We ran r²SCAN shifted to the HSE06 gap on NaLiTcF6 in P-31c and found that its onset of direct absorption at 1 per μm is 6.00 eV, its computed onset above band gap is 1.51 eV, its onset of direct absorption at 10 per μm is 7.30 eV, its direct absorption at 589 nm is 0.00 per μm and its efficiency of an ideal solar cell 0.5 μm thick by direct absorption is 0.0 %.
We ran r²SCAN+rVV10 on amorphous Si66Zr23Zn11 oxide (remark: a learned potential made the glass) and found that its density is 3.139 g/cm³, its Young's modulus is 73.955 GPa, its mean coordination of the cations is 4.392, its mean bond length is 1.799 Å and its formation energy is -2.999 eV/atom.
We ran DFT-HSE06 on In3AlO6 in R-3 and found that its computed band gap is 3.34 eV.
We ran DFT-r2SCAN on HfNi15Sb4 in P4/mmm and found that its nearest neighbours (Ni–Ni) is 2.60 Å, its nearest neighbours (Hf–Ni) is 2.61 Å and its nearest neighbours (Ni–Sb) is 2.61 Å.
When CuZn2F6 in P42/mnm is calculated with DFT-HSE06, the electronic permittivity is 2.38, the refractive index is 1.54, the birefringence is 0.012, the reflectance below the gap is 0.046 and the electronic polarisability is 7.70 Å³ per formula unit.
We ran DFT-r2SCAN on Mg3Pd2In in P4/mmm and found that its bulk modulus is 73 GPa.
When the XPS Au 4f signal of CrAu4 in I4/m (reference: gold, in space group 225) is calculated with DFT-r2SCAN, the binding energy from the Fermi level is 84.15 eV, the binding energy shift is 0.15 eV, the initial state part of the shift is 0.11 eV and the screening part of the shift is 0.04 eV.
We ran DFT-PBEsol on NbRuCoAl in F-43m and found that its net moment is 0.24 μB per atom.
When Yb7Co4InGe12 in P4/m is calculated with DFT-r2SCAN, the electrons per atom (filled shells, In 5s) is 0.9, the band centre from the Fermi level (filled shells, In 5s) is -5.83 eV, the electrons per atom (filled shells, In 5p) is 1.9, the band centre from the Fermi level (filled shells, In 5p) is -2.67 eV, the electrons per atom (filled shells, Ge 4s) is 1.3 and the band centre from the Fermi level (filled shells, Ge 4s) is -8.68 eV.
We ran DFT-r2SCAN on LaMgAgZn in F-43m and found that its energy of formation is -0.30 eV per atom.
When BaSrAuBi in F-43m is calculated with DFT-HSE06, the computed band gap is 0.70 eV.
We ran DFT-r2SCAN on YScTe2SeS in P1 and found that its computed band gap is 0.38 eV.
When copper dissolved at low concentration in ZrTiN2 in P63/mmc is calculated with DFT-r2SCAN, the heat of solution of Cu is 1.40 eV, the heat of solution of Cu at saturation is 1.40 eV, the change of volume by one atom of Cu is -2.4 Å³ and the excess of the heat at saturation over that from the element is 0.00 eV.
We ran DFT-r2SCAN on LaAuOTe in Cmme and found that its mean electron mass is 0.65 electron masses.
When LaPd2BiSb in P4/nmm is calculated with DFT-r2SCAN, the nearest neighbours (Pd–Sb) is 2.57 Å, the nearest neighbours (Pd–Bi) is 2.81 Å and the nearest neighbours (La–Pd) is 3.40 Å.
When Li2MnUCl8 in P2/m is calculated with r²SCAN+U+rVV10, the distance to the next valence band of its spin is 0.06 eV.
We ran DFT-r2SCAN on BiRhS(210) surface in P213 (Rh termination above Bi2S2) and found that its surface energy is 0.99 J/m².
When MgHfZn11 in C2/m is calculated with DFT-r2SCAN, the field gradient Vzz (Mg) is 1.01 ×10²¹ V/m², the field gradient's asymmetry (Mg) is 0.47, the quadrupole coupling size (Mg) is 4.86 MHz, the highest NQR line (Mg) is 1.40 MHz, the field gradient Vzz (Hf) is -4.48 ×10²¹ V/m² and the field gradient's asymmetry (Hf) is 0.92.
We ran r²SCAN with HSE06 band edges on Li on Cd's site in Cu2CdGeSe2S2 in C2 (in the growth that favours it most) and found that its formation energy with Fermi level in mid gap is 0.13 eV.
When K3TeO3F3 in R3 is calculated with r²SCAN + SOC, the valence spin splitting is 5 meV and the conduction spin splitting is 0.00 meV.
When TlInS in P21/m is calculated with r²SCAN+rVV10, the permittivity at 633 nm (ε1) is 11 and the permittivity at 633 nm (ε2) is 18.
We ran DFT-r2SCAN on GdCrOS2 in C2/m and found that its net moment is 0.00 μB per atom.
When BaScTe2F in P4/mmm is calculated with r²SCAN+rVV10, the energy above hull is 55 meV/atom, the cohesive energy is 4.89 eV/atom, the density is 5.42 g/cm³ and the formation energy with spin-orbit coupling is -2.422 eV/atom.
We ran r²SCAN+rVV10 on La6BiSb2As3 in C2/m and found that its energy of formation is -1.62 eV per atom.